Calculated properties

Ag-Al compound Ag4Al7 (space group C2/m, monoclinic) by DFT (r2SCAN) → plasma frequency ωp 6.65 eV, root-mean-square Fermi velocity 9.58 ×10⁵ m/s, electrical resistivity times electron MFP 11.6 ×10⁻¹⁶ Ω m², ħω_p,min 6.21 eV, maximum Drude plasma frequency 7.08 eV, product of resistivity and electron mean free path along the most favourable axis 10.1 ×10⁻¹⁶ Ω m²
a-Te-As (24 at.% As, balance Te) by r2SCAN+rVV10 (remark: this method failed its lab check; its conductivities tend to be low) → Allen-Feldman thermal conductivity at 300 K 0.132 W/(m·K), Dth at 300 K 0.113 mm²/s
Sr-Pt-Zn-Sn compound Sr2Pt4ZnSn3 (space group P-4m2, tetragonal) by DFT (r2SCAN) → per-atom electron population of the occupied Pt(5d) states 9.2, mean energy of the filled platinum 5d states measured from the Fermi level -3.32 eV, per-atom electron population of the occupied Zn(3d) states 10, mean energy of the filled zinc 3d states measured from the Fermi level -7.28 eV, per-atom electron population of the occupied Sn(5s) states 1.5, mean energy of the filled tin 5s states measured from the Fermi level -7.85 eV
Ca2RhZrO6 (space group P21/c) by DFT (r2SCAN) → average net Bader charge per Ca atom 1.60 e, average net Bader charge per Rh atom 1.66 e, average net Bader charge per Zr atom 2.60 e, average net Bader charge per O atom -1.24 e
Hf-Co-Pd compound Hf5Co4Pd (space group P4/mmm, tetragonal) by DFT (r2SCAN) → stiffness matrix element C11 238 GPa, stiffness matrix element C12 93.9 GPa, stiffness matrix element C13 118 GPa, stiffness matrix element C33 229 GPa, stiffness matrix element C44 71.5 GPa, stiffness matrix element C66 72.9 GPa
BaCu2SnS4 (CBTS) (space group C2, monoclinic) by DFT (r2SCAN) → theoretical minimum direct energy gap 1.29 eV, theoretical electronic band gap Eg with SOC included 1.21 eV; vs experimental value: BaCu2SnS4 (P31): band gap = 2.05 eV; BaCu2SnS4 (trigonal, P31): band gap = 1.96 eV
Ra-Ni-Zn compound RaNi2Zn (space group Pmma, orthorhombic) by DFT (r2SCAN) → theoretical density 7.82 g/cm3, ΔE vs. competing phases 96 meV per atom, E_coh 3.09 eV/atom, electronic density of states at the Fermi level N(EF) 0.59 per eV per atom
calcium indium vanadium oxide (Ca2InVO6) (space group P21/c, monoclinic), n-type conduction by r2SCAN + spin-orbit coupling → maximum PF/τ at 300 K 9.8 ×10¹⁰ W/(m K² s), maximum PF/τ at 600 K 15 ×10¹⁰ W/(m K² s), maximum PF/τ at 900 K 15 ×10¹⁰ W/(m K² s)
BiTeAt (space group P3m1, trigonal) by r2SCAN+rVV10 → average net Bader charge per Bi atom 0.83 e, average net Bader charge per Te atom -0.45 e, average net Bader charge per At atom -0.37 e
molybdenum nickel boride (MoNiB2) (space group Pnma, orthorhombic), (0 0 1) face, t_film = 8.9 Å by DFT (r2SCAN) → work function 4.53 eV
copper titanium telluride (Cu3TiTe4) (space group P-43m, cubic) by r2SCAN+rVV10, from the optical spectrum → intraband plasma frequency 2.42 eV
AgCO2F2 (space group P21/c, monoclinic), (1 0 0) face, a different cut by DFT (r2SCAN) → specific surface energy 0.14 J m-2
Sr2KTl3O4 (space group Cm) by r2SCAN+D3(BJ) → average volume per atom 20.6 Å³/atom
SrPt4Ge2 (space group P42/mnm) by DFT (r2SCAN) → average volume per atom 17.8 Å³/atom
Th-Co-Au compound Th2Co2Au (space group Cmmm, orthorhombic) by DFT (r2SCAN) → N(EF) 0.88 per eV per atom
C10H22I2N10NiS2 (space group P-1) by hybrid DFT (HSE06) → theoretical E_gap 4.95 eV
YPd9In2 (space group P4/mmm) by DFT (r2SCAN) → volume-normalised absorption cross-section of a small spherical particle in water over 400–700 nm 15 μm²/μm³, volume-normalised absorption cross-section of a small spherical particle in water over 700–1350 nm 5.3 μm²/μm³
ordered Hf0.5Zr0.5Co (space group P4/mmm, tetragonal) by DFT (r2SCAN) → E_form -0.36 eV/atom
CoMn5(PO4)6 (space group P1, triclinic) by r2SCAN+U shifted to the HSE06 gap → theoretical absorption edge offset above Eg 0.09 eV, optical absorption edge at 10 μm⁻¹ (direct transitions only) 2.45 eV, α at 589 nm (direct transitions only) 0.63 per μm, ideal solar cell efficiency for a 0.5 μm thick absorber with direct absorption only 19.2 %
TlCuAsO4 (space group C2/c) by hybrid DFT (HSE06) → high-frequency dielectric constant 3.61, index of refraction (n) 1.90, birefringence δ 0.130, normal-incidence reflectance below the band gap 0.096, electronic polarisability 12.5 Å³ per formula unit
Ba-Pt-Zn compound Ba2Pt4Zn5 (space group Fmmm, orthorhombic) by DFT (r2SCAN) → average net Bader charge per Ba atom 1.31 e, average net Bader charge per Pt atom -1.08 e, average net Bader charge per Zn atom 0.34 e
LiCuPuSe3 (space group Cmcm) by r2SCAN shifted to the HSE06 gap → theoretical absorption edge offset above Eg 0.28 eV, optical absorption edge at 10 μm⁻¹ (direct transitions only) 1.04 eV, ideal solar cell efficiency for a 0.5 μm thick absorber with direct absorption only 18.1 %
indium gallium telluride (InGa2Te3) (space group C2/m, monoclinic) by r2SCAN+rVV10 → formation energy relative to the convex hull 18 meV per atom, E_coh 3.11 eV/atom, theoretical density 5.48 g/cm3, formation energy with SOC -0.400 eV/atom
NaHgBr3 (space group P-1) by r2SCAN+rVV10 → Hg–Br nearest-neighbor distance 2.54 Å, Na–Br nearest-neighbor distance 2.86 Å
Au8GaAl2 (space group C2/m) by DFT (r2SCAN) → volume-normalised absorption cross-section of a small spherical particle in water over 400–700 nm 14 μm²/μm³, volume-normalised absorption cross-section of a small spherical particle in water over 700–1350 nm 3.5 μm²/μm³
KTlSiTe2S (space group C2/m, monoclinic) by r2SCAN+rVV10 → average electron effective mass 0.96 m0
CsCl-type cesium bromide, neutral v_Br, q = 0, unpaired electrons: 1 by DFT (r2SCAN) (remark: this method missed its lab check) → formation energy referenced to half an isolated Br2 molecule 4.55 eV
C8H11ClCuN2O3S (space group P-1) by r2SCAN+rVV10 → Cu atomic magnetic moment μ(Cu) 0.64 μ_B, Cl atomic magnetic moment μ(Cl) 0.06 μ_B
YRhPtSi2 (space group I-4m2) by DFT (r2SCAN) → plasma frequency ωp 3.97 eV, root-mean-square Fermi velocity 4.63 ×10⁵ m/s, electrical resistivity times electron MFP 16.3 ×10⁻¹⁶ Ω m², ħω_p,min 3.35 eV, maximum Drude plasma frequency 4.99 eV, product of resistivity and electron mean free path along the most favourable axis 11.1 ×10⁻¹⁶ Ω m²
Y2Ag2Te3S (space group Cm, monoclinic) by r2SCAN+rVV10 → E_form -1.19 eV/atom
Sr-Rh-Sn compound Sr2Rh12Sn7 (space group P-6, hexagonal) by DFT (r2SCAN) → shear modulus 22.7 GPa, elastic modulus 64.6 GPa, lateral contraction ratio ν 0.42, theoretical density 9.55 g/cm3, hydrostatic bulk modulus 140 GPa, AU 4.2
ordered Hg0.2Cd0.8S (space group I-4, tetragonal) by hybrid DFT (HSE06) → E_form -0.67 eV/atom